First-principles data

According to PBEsol+DMFT, orthorhombic InNTi3 (Cmmm) has an electronic heat capacity coefficient γ of 14.220 mJ/(mol K²).
At the r²SCAN level, Zr4ON3 (Cmmm) shows an energy above hull of 78 meV/atom, a cohesive energy of 7.11 eV/atom, a states at Fermi level of 0.34 per eV per atom, an unenhanced Sommerfeld coefficient of 6.40 mJ/(mol K²) and a density of 7.25 g/cm³.
According to r2SCAN, quasi-harmonic to first order, at constant pressure, with the electrons' part, if any, rhombohedral Ag6Cu3Eu2In8 (R-3m) has a heat capacity at constant pressure at 300 K by r2SCAN of 492 J/(mol K).
According to r²SCAN, hexagonal Al3NiRu2U3 (P-62m) has an energy above hull of 47 meV/atom, a cohesive energy of 5.41 eV/atom, a states at Fermi level of 0.41 per eV per atom, an unenhanced Sommerfeld coefficient of 8.73 mJ/(mol K²), a density of 10.74 g/cm³ and a formation energy with spin-orbit coupling of -0.512 eV/atom.